Calculated properties

AgHg<sub>3</sub>Pd<sub>2</sub>Ra<sub>3</sub> (space group P-62m)
functional: isotropic Eliashberg theory in PBEsol
isotropic Eliashberg T<sub>c</sub>: 0.3 K

antiperovskite CInTi<sub>3</sub>
functional: DFT (PBEsol)
remark: without LO-TO splitting
maximum zone-center phonon frequency (no LO-TO splitting): 662 1/cm

O<sub>9</sub>P<sub>2</sub>Si<sub>2</sub> (space group P-1)
functional: hybrid DFT (HSE06)
theoretical E<sub>gap</sub>: 7.71 eV

Re<sub>3</sub>Tc (space group Pm-3m)
functional: anisotropic Eliashberg theory in PBEsol
T<sub>c</sub> (aniso. Eliashberg): 10.5 K

Cu<sub>3</sub>SbTe<sub>4</sub> (space group P-43m)
functional: DFT (r2SCAN)
average DOS within approximately ±0.2 eV of the Fermi level: 0.510 states/eV per atom

MoSeTe, free-standing 2D crystal
functional: PET-OMat-S (machine-learned potential)
mean 2D Young's modulus: 80.12 N/m

C<sub>3</sub>Si<sub>2</sub>Ti (space group I-4m2)
functional: DFT (PBEsol)
C<sub>13</sub>: 140.4 GPa
C<sub>33</sub>: 325.9 GPa
C<sub>44</sub>: 65.93 GPa
isotropic Poisson ratio (VRH): 0.321
isotropic aggregate V<sub>P</sub>: 9.456 km s⁻¹
transverse acoustic velocity v<sub>T</sub> in polycrystalline form: 4.851 km s⁻¹

zincblende aluminum monophosphide
functional: DFT (PBEsol)
Voigt–Reuss–Hill shear modulus: 45.77 GPa
aggregate Young's modulus Y (VRH): 116.8 GPa
C<sub>11</sub>: 128.0 GPa
C<sub>12</sub>: 66.38 GPa
C<sub>44</sub>: 59.68 GPa

Cs<sub>3</sub>ITe (space group Pnma)
functional: DFT (PBE)
density: 3.01 g/cm^3
energy relative to the most stable decomposition products: 52 meV per atom
cohesive energy of the solid: 2.38 eV per atom

As<sub>3</sub>Cr<sub>3</sub>Rb (space group P2<sub>1</sub>/m)
functional: DFT (r2SCAN)
volume per atom: 23.9 Å³/atom

Cl<sub>4</sub>NbV (space group P2/c)
functional: r2SCAN+U+rVV10
maximum atomic magnetic moment μ<sub>max</sub>: 2.34 Bohr magnetons
magnetisation μ<sub>0M</sub>: 0.00 T
FM stabilisation energy against the most favourable competing order: -207 meV per magnetic atom

Cu<sub>2</sub>Mn<sub>2</sub>Ni (space group I4/mmm), double counting: fixed, kelvin: 600
functional: PBEsol+DMFT at 600 K with a fixed double counting, paramagnetic
theoretical paramagnetic-phase band gap from dynamical mean-field theory: 0.0 eV
largest dynamically screened local magnetic moment along a single axis in the paramagnetic phase (DMFT): 3.6 Bohr magnetons
highest DMFT-calculated instantaneous local moment along the quantization axis: 3.77 Bohr magnetons

CsTe<sub>2</sub>Tl (space group I-4m2)
functional: r2SCAN+rVV10
volume per atom: 40.7 Å³/atom

Cl<sub>6</sub>K<sub>3</sub>Rh (space group P2<sub>1</sub>/c)
functional: r2SCAN+rVV10
magnetization M: 0.00 Bohr magnetons per atom

Li2AuCl3 (space group C222)
functional: hybrid DFT (HSE06)
theoretical lowest direct bandgap: 3.35 eV
density: 3.71 g/cm^3
energy relative to the most stable decomposition products: 31 meV per atom

PtS<sub>4</sub>Sn (space group C2/m), free-standing 2D crystal, 1L nanosheet
functional: DFT (LDA)
cleavage energy: 0.31 J/m^2